phonons alone in r2SCAN, at 300 K gives tetragonal Mg2Pd [I4/mmm, no. 139] an electron λ_mfp (300 K, r2SCAN) of 21.3 nm.
phonons alone in r2SCAN, at 300 K predicts that hexagonal V3MoP4 [P-6m2, no. 187] has an electron λ_mfp (300 K, r2SCAN) of 8.1 nm.
phonons alone in r2SCAN, at 300 K predicts that cubic Y3Se4 [Pm-3m, no. 221] has an electron λ_mfp (300 K, r2SCAN) of 9.1 nm.
phonons alone in r2SCAN, at 300 K predicts that LiYCu2Al2 [Cmmm] has an electron λ_mfp (300 K, r2SCAN) of 8.1 nm.